DFT results

* GdReB4 (010) surface in Pbam, B-terminated, with B and Gd beneath: r2SCAN meta-GGA surface energy σ 2.57 J m-2